Simulation summary

Compound & Space group & Case & Method & Remark & Result \\
\hline
Sr2Au3Ge & R-3m & - & HSEsol & - & frequency of the lowest Γ-point optical mode (negative values denote imaginary frequencies) 39.58 cm⁻¹ \\
Ba(BF4)F & Pmn21 & holes & r2SCAN + spin-orbit coupling & The holes are so heavy that they may hop rather than move in bands, which the calculation assumes & Seebeck coefficient α for a doping density of 1e+18/cm³ at 900 K 885 uV/K; Seebeck coefficient α for a doping density of 1e+19/cm³ at 900 K 687 uV/K; Seebeck coefficient α for a doping density of 1e+20/cm³ at 900 K 489 uV/K; Seebeck coefficient α for a doping density of 1e+21/cm³ at 900 K 289 uV/K \\
tetragonal CuInGa & P4_2/mmc & - & DFT-r2SCAN & - & product of resistivity and electron mean free path along the least favourable axis 9.34 ×10⁻¹⁶ Ω m² \\
trigonal Ti6Nb2Mo & P-3m1 & - & r2SCAN + spin-orbit coupling & - & orbital moment μ_L of Nb for spins parallel to the c axis -0.009 μ_B; orbital moment per Nb atom (M ∥ a) -0.009 μ_B \\